trigonal Y2PTe2Se (space group P-3m1) by PBE => cell volume 155.3 Å³, number of formula units Z 1
Ti (space group P6/mmm) by PBEsol => cell volume (3 atoms) 49.42 Å³, volume per atom 16.47 Å³
trigonal SrAg2Te2 (space group P-3m1) by HSE06 => cell volume (5 atoms) 148.0 Å³, volume per atom 29.61 Å³
rhombohedral MnV4O5 (space group R-3m) by r2SCAN+U => cell volume (hexagonal axes) 306.3 Å³, number of atoms in the cell 30
trigonal BaMg7Zn4O12 (space group P3m1) by r2SCANh => cell volume 249.8 Å³, number of formula units Z 1
L21 Ru2TiSn by MACE-MPA-0 (machine-learned potential) => cell volume 244.3 Å³, number of atoms in the cell 16
Ca5MgWO6F6 (space group P1) by r2SCAN => cell volume (19 atoms) 250.0 Å³
L12 ZrAl3 (space group Pm-3m) by PBEsol => cell volume 67.52 Å³, number of atoms in the cell 4, volume per atom 16.88 Å³
C (space group Fd-3m) by rVV10 => cell volume (8 atoms) 46.04 Å³
orthorhombic TaNbSiGe (space group Pmm2) by r2SCAN-L => cell volume 66.27 Å³, number of formula units Z 1, volume per atom 16.57 Å³
orthorhombic ordered In0.6Ga0.4As0.6Sb0.4 (space group Imm2) by PBEsol => cell volume (20 atoms) 566.3 Å³
tetragonal PrCu2Si2 (space group I4/mmm) by PBEsol => cell volume (10 atoms) 158.6 Å³
orthorhombic TiNbSiGe (space group Pmmn) by PET-OMat-S (machine-learned potential) => cell volume (8 atoms) 128.3 Å³, volume per atom 16.04 Å³
AuScS2 (space group R-3m) by HSE06 => cell volume (hexagonal axes, Z = 3) 275.9 Å³
trigonal Fe2Al3 (space group P-3m1) by PET-OMat-S (machine-learned potential) (remark: not the ground state) => cell volume 71.41 Å³, number of atoms in the cell 5, volume per atom 14.28 Å³
H2InCl5 (space group P1) by rev-vdW-DF2 => cell volume (8 atoms) 189.9 Å³
B20 FeSi by PBEsol => cell volume 86.51 Å³, number of atoms in the cell 8
LiVO2(OH)2 (space group P1) by r2SCAN+rVV10 => cell volume (Z = 1) 85.04 Å³
trigonal Cu2Al7 (space group P-31m) by EAM (force field) => cell volume 140.8 Å³, number of atoms in the cell 9, volume per atom 15.64 Å³
monoclinic CoMnO(PO4) (space group C2/c) by r2SCAN+rVV10 => cell volume 343.4 Å³, number of atoms in the cell 32
CrB-type HfAl by PBEsol => cell volume 147.9 Å³, number of formula units Z 4, volume per atom 18.49 Å³
monoclinic NaCu7O4 (space group C2/m) by PBE => cell volume 341.4 Å³, number of atoms in the cell 24, volume per atom 14.22 Å³
oldhamite (CaS) by LAK => cell volume 187.0 Å³, number of formula units Z 4
PdPt3Cu2 (space group Fddd) by r2SCAN => cell volume (Z = 8) 678.7 Å³
tetragonal Hf4CSb4 (space group I4/mmm) by PET-OMat-S (machine-learned potential) => cell volume 552.3 Å³, number of formula units Z 2
monoclinic InGaAlAs3 (space group Cm) by PBE+D3 => cell volume 609.5 Å³, number of formula units Z 4
K2PbBi2 (space group C2/m) by r2SCAN+rVV10 => cell volume (Z = 4) 756.0 Å³
Co3GaIn3 (space group R-3m) by r2SCAN => cell volume (hexagonal axes, 21 atoms) 333.2 Å³
SBr2 (space group I-42d) by r2SCAN+rVV10 => cell volume 720.5 Å³, number of atoms in the cell 24, volume per atom 30.02 Å³
α-cristobalite SiO2 (space group P43212) by non-SCC DFTB (tight binding) => cell volume (12 atoms) 162.2 Å³
LaCu2Ga (space group P63/mmc) by PBEsol => cell volume 152.2 Å³, number of atoms in the cell 8
bcc Li by revPBE => cell volume 41.60 Å³, number of atoms in the cell 2